| formula | space group | system | method | remark | result |
|---|---|---|---|---|---|
| La8Sn5P | I-4 | neutral Sn interstitial, 28-atom cell, from the pure elements | optB88-vdW | doubtful: it includes the strain energy of another functional's geometry | E_f 0.75 eV |
| radium ytterbium ruthenium oxide Ra2YbRuO6 | No. 225 | - | HSE06 | - | computed smallest valence-to-conduction band separation at the same k-point 2.28 eV |
| nickel gallium tin oxide NiGa16Sn7O40 | No. 1 | - | r2SCANh | - | computed band gap 2.59 eV |
| melt-quenched amorphous Zn0.6Al0.4O1.2 | - | - | r2SCAN+rVV10 | a learned potential made the glass | mass density (ρ) 4.45 g/cc |